Simulation summary

1. Ti2CrPt9 in P4/mmm, W substituting for Cr, 1 in 4: PBEsol (remark: doubtful) M_tot per cell 11.16 μB